Compound  Space group  Case  Functional  Remark  Result
SrPdSn2Si  I4mm  -  r²SCAN  -  R at λ = 450 nm 59 %; R at λ = 550 nm 54 %; R at λ = 633 nm 51 %; R at λ = 650 nm 50 %
dinickel boride  No. 62  -  r²SCAN, with independent particles  -  imaginary part of the film's refractive index at 365 nm 2.70; film refractive index at 365 nm 2.34
In1 Ni1 Pd6  No. 123  -  r²SCAN + spin-orbit coupling  -  Ni orbital moment for magnetization along the a axis 0.094 μB; local orbital moment on Ni for spin quantisation along the c axis 0.083 μB
Mg4SeTe3  R3m  Br substituting for Se, 1 in 4  r²SCAN  doubtful: the moment doesn't fit the electron count, so bands are partly filled on this k-mesh  net magnetic moment of the simulation cell (spin only) 0.555 μB; highest spin moment of any atom 0.019 μB